Formula	Method	Remark	Result
NbB(001)/Y2SiO5(20-1)	r²SCAN+rVV10	this method failed a lab check: work of separation	work of separation 1.45 J/m²
CrGeTe3(0001)/MoSe2(0001)	r²SCAN+rVV10	-	work of separation 0.307 J/m²; shortest distance across 3.79 Å; interface dipole -0.0835 eV
Cmcm VB(001) on Pm-3m ScRh3(100)	r²SCAN+rVV10	-	work of separation 5.52 J/m²; shortest distance across 2.05 Å; contact potential -0.90 eV
bilayer Zr2AsTe2	r²SCAN+rVV10	this method failed a lab check: work of separation	work of separation 0.359 J/m²
interface between Co(0001) and BeAl2O4(100)	r²SCAN+rVV10	this method failed a lab check: a work of adhesion's change between two substrates	work of separation 1.73 J/m²; work of adhesion (at most twice the metal's surface energy) 1.73 J/m²; contact angle 109 degrees
SrS(100)/SrSe(100)	r²SCAN+rVV10	-	work of separation 1.10 J/m²; shortest distance across 3.01 Å; interface dipole -0.371 eV
Ga4GeO8(001)/AgAlTe2(110)	r²SCAN+rVV10	-	work of separation 1.22 J/m²; shortest distance across 1.78 Å; interface dipole 0.63 eV
Cr(100)/Sr4P2O(001)	r²SCAN+rVV10	this method failed a lab check: work of separation	work of separation 0.90 J/m²